Formula  Symmetry  System  Functional  Remark  Theoretical electronic band gap [eV]
NaFe(SeO3)2  Pnma  -  HSE06 hybrid DFT  -  3.37
ZnCa₄Sr₃(110) surface  #123  13.7 Å thick  HSE06 hybrid DFT  -  0.00
C₂₂H₂₀B₂F₈N₄  #2  -  HSE06 hybrid DFT  -  3.50
Nd3Ga3Ge2O10S3  P-62c  on the r2SCAN structure  PBEsol with ACBN0's U's  4f levels left out  3.96